Computed values

[r²SCAN+rVV10] Ba7Ga4Sb9 in Pmmn, no. 59: energy above hull = 0.0 meV/atom, cohesive energy = 3.61 eV/atom, states at Fermi level = 0.03 per eV per atom, unenhanced Sommerfeld coefficient = 1.4 mJ/(mol K²), density = 5.54 g/cm³, formation energy with spin-orbit coupling = -0.969 eV/atom; vs measured: density 5.54 g/cm³ (orthorhombic, experimental, not from X-ray cell)
[DFT-r2SCAN] elpasolite Cs2CuF6K: isochoric heat capacity (50 K) = 76 J/(mol K), isochoric heat capacity (100 K) = 140 J/(mol K), isochoric heat capacity (200 K) = 200 J/(mol K), isochoric heat capacity (298 K) = 223 J/(mol K), isochoric heat capacity (600 K) = 242 J/(mol K), isochoric heat capacity (1000 K) = 247 J/(mol K)
[PBEsol+DMFT] Ni4Pd in C2/m, no. 12: electronic heat capacity coefficient γ = 129.85 mJ/(mol K²)
[DFT-r2SCAN] AgHf3Mn2 in P4/mmm, no. 123: energy above hull = 132 meV/atom, cohesive energy = 4.75 eV/atom, states at Fermi level = 0.58 per eV per atom, unenhanced Sommerfeld coefficient = 8.22 mJ/(mol K²), density = 12.27 g/cm³, formation energy with spin-orbit coupling = -0.025 eV/atom